DFT results

Formula; Space group; Method; Result
Ti4RuO10; P42/mnm; DFT-r2SCAN; cell volume (Z = 2) 314.4 Å³
Ti2Ni2PdPtAl2; P-4m2; DFT-r2SCAN; "cell volume 110.9 Å³; number of atoms in the cell 8; volume per atom 13.86 Å³"
Zr3SSe5; P31m; r2SCAN+D3(BJ); cell volume (9 atoms) 226.0 Å³
Hf3Si2; P4/mbm; SCAN; "cell volume 176.1 Å³; number of atoms in the cell 10"
Cd3Sn3S2Se4; P-3m1; DFT-PBEsol; cell volume (Z = 1) 279.6 Å³
Co3GaSn2; P6/mmm; DFT-r2SCAN; "cell volume (6 atoms) 97.68 Å³; volume per atom 16.28 Å³"
YMgAuO3; Cm; DFT-r2SCAN; "cell volume 490.7 Å³; number of atoms in the cell 36"
Ta2Nb4AsP5; Cm; PET-MAD-S 1.6 (machine-learned potential); cell volume (Z = 2) 387.5 Å³